According to PBEsol+DMFT, VRh (P4/mmm, #123) (-1% uniaxial strain along [100]) has a coefficient of the T-linear term in the electronic heat capacity of 7.072 mJ/(mol K²).
At the PBEsol+DMFT level, MoCrAsP3 (Cm, #8) shows a coefficient of the T-linear term in the electronic heat capacity of 6.114 mJ/(mol K²).
In experiments on NbS2 (phase not stated), the Sommerfeld coefficient is 10.71 mJ/(mol K²). At the PBEsol+DMFT level, niobium disulfide (NbS2) (P4_2/mnm, #136) shows a coefficient of the T-linear term in the electronic heat capacity of 4.776 mJ/(mol K²).
At the PBEsol+DMFT level, the (110) surface plane of CoNi2B (Cmcm, #63) (5.2 Å film) shows a coefficient of the T-linear term in the electronic heat capacity of 39.856 mJ/(mol K²).
According to PBEsol+DMFT, Ni7Ge (P-6m2) (+3.6% biaxial strain in the (0001) plane, other dimensions held) has a coefficient of the T-linear term in the electronic heat capacity of 116.88 mJ/(mol K²).
At the PBEsol+DMFT level, Hf2Co6C (Fm-3m, #225) shows a coefficient of the T-linear term in the electronic heat capacity of 38.664 mJ/(mol K²).
At the PBEsol+DMFT level, TiCo2Al (Fm-3m) (on the lattice of TiAg2Al) shows a coefficient of the T-linear term in the electronic heat capacity of 51.92 mJ/(mol K²).
At the PBEsol+DMFT level, TiTaFeNi (F-43m) shows a coefficient of the T-linear term in the electronic heat capacity of 14.316 mJ/(mol K²).
According to PBEsol+DMFT, CaCoGe (P4/nmm, #129) has a coefficient of the T-linear term in the electronic heat capacity of 6.633 mJ/(mol K²).
According to PBEsol+DMFT, Fe2STe (P4mm, #99) has a coefficient of the T-linear term in the electronic heat capacity of 10.644 mJ/(mol K²).
According to PBEsol+DMFT, Ba3Nb2HfO9 (P-3m1, #164) has a coefficient of the T-linear term in the electronic heat capacity of 16.66 mJ/(mol K²).
At the PBEsol+DMFT level, FeCoAl2 (P4/mmm, #123) (P4/mmm order with 33% unlike pairs) shows a coefficient of the T-linear term in the electronic heat capacity of 13.488 mJ/(mol K²).
At the PBEsol+DMFT level, a (111)-oriented film of WMo (about 7 Å thick, with Ta for the outermost W) shows a coefficient of the T-linear term in the electronic heat capacity of 4.120 mJ/(mol K²).
According to PBEsol+DMFT, Ru3GaGe2 (P6/mmm, #191) has a coefficient of the T-linear term in the electronic heat capacity of 24.318 mJ/(mol K²).
At the PBEsol+DMFT level, Zr2Ti2CN3 (R3m, #160) (-1.2% uniaxial strain along [0001]) shows a coefficient of the T-linear term in the electronic heat capacity of 7.360 mJ/(mol K²).
At the PBEsol+DMFT level, the (10-10) surface plane of TiPd7Cu4 (P-3m1, #164) (3.7 Å film) shows a coefficient of the T-linear term in the electronic heat capacity of 32.96 mJ/(mol K²).
According to PBEsol+DMFT, PtTi (P2_13, #198) has a coefficient of the T-linear term in the electronic heat capacity of 6.092 mJ/(mol K²).
According to PBEsol+DMFT, VPd6In (P4/mmm, #123) has a coefficient of the T-linear term in the electronic heat capacity of 30.864 mJ/(mol K²).
At the PBEsol+DMFT level, the (010) surface of Ru3CoNi2 (Cm) (5.2 Å film) shows a coefficient of the T-linear term in the electronic heat capacity of 48.840 mJ/(mol K²).
At the PBEsol+DMFT level, χ-WCo3 (-2% biaxial strain in the (0001) plane) shows a coefficient of the T-linear term in the electronic heat capacity of 18.132 mJ/(mol K²).
At the PBEsol+DMFT level, the (11-20) surface plane of RuRhCoAl (P3m1, #156) (5.4 Å film) shows a coefficient of the T-linear term in the electronic heat capacity of 86.64 mJ/(mol K²).
At the PBEsol+DMFT level, VMoS2Se2 (R3m, #160) (-2.4% biaxial strain in the (0001) plane) shows a coefficient of the T-linear term in the electronic heat capacity of 12.300 mJ/(mol K²).
According to PBEsol+DMFT, CoPtCu12 (R-3, #148) (remark: not the ground state) has a coefficient of the T-linear term in the electronic heat capacity of 34.15 mJ/(mol K²).
According to PBEsol+DMFT, Sc4HfTiIr6 (C2/m, #12) has a coefficient of the T-linear term in the electronic heat capacity of 10.92 mJ/(mol K²).